When ZrTiNi2Sn2 (Pm, monoclinic) is calculated with DFT (r2SCAN), the energy above the convex hull is 14 meV/atom, the cohesive energy E_c is 5.02 eV/atom, the mass density is 7.54 g/cm³ and the DFT+SOC formation energy is -0.653 eV/atom. We ran r²SCAN + SOC on CrRh2Ir (Ama2, orthorhombic) and found that its m_L(Cr) with spins along the c direction is 0.034 μ_B.